DFT results

Ir3RhZr2Si4 (P-4m2)
functional: r²SCAN
convex hull distance ΔE_hull: 26 meV/atom
crystal binding energy relative to isolated atoms: 6.70 eV per atom
Fermi-level density of states: 0.50 per eV per atom
bare Sommerfeld coefficient: 11.9 mJ/(mol K²)
D_calc: 10.32 g/cm³
formation enthalpy with spin-orbit coupling: -1.004 eV per atom

Zn9Rh2La3 (Immm)
functional: r²SCAN
convex hull distance ΔE_hull: 65 meV/atom
crystal binding energy relative to isolated atoms: 3.01 eV per atom
Fermi-level density of states: 0.49 per eV per atom
bare Sommerfeld coefficient: 16.2 mJ/(mol K²)
D_calc: 7.63 g/cm³

AuZn6Ga2 (Immm)
functional: r²SCAN
convex hull distance ΔE_hull: 56 meV/atom
crystal binding energy relative to isolated atoms: 2.02 eV per atom
Fermi-level density of states: 0.29 per eV per atom
bare Sommerfeld coefficient: 6.21 mJ/(mol K²)
D_calc: 7.68 g/cm³
formation enthalpy with spin-orbit coupling: -0.030 eV per atom

Ga2Zn3Sc2 (C2/m)
functional: r²SCAN
convex hull distance ΔE_hull: 78 meV/atom
crystal binding energy relative to isolated atoms: 3.05 eV per atom
Fermi-level density of states: 0.40 per eV per atom
bare Sommerfeld coefficient: 6.58 mJ/(mol K²)
D_calc: 5.95 g/cm³

Pt5Cr (P4/mmm)
functional: PBEsol+DMFT
γ: 25.698 mJ/(mol K²)

PtCo4Ru2GeSi4 (I4mm)
functional: PBEsol+DMFT
γ: 44.27 mJ/(mol K²)

Pa3Rb2CsS8 (Cm)
functional: r²SCAN+rVV10
convex hull distance ΔE_hull: 106 meV/atom
crystal binding energy relative to isolated atoms: 5.14 eV per atom
Fermi-level density of states: 0.38 per eV per atom
bare Sommerfeld coefficient: 12.7 mJ/(mol K²)
D_calc: 4.42 g/cm³
formation enthalpy with spin-orbit coupling: -1.751 eV per atom

InZnFe6N2 (R-3m)
functional: r²SCAN
convex hull distance ΔE_hull: 65 meV/atom
crystal binding energy relative to isolated atoms: 4.16 eV per atom
Fermi-level density of states: 0.68 per eV per atom
bare Sommerfeld coefficient: 16.1 mJ/(mol K²)
D_calc: 7.76 g/cm³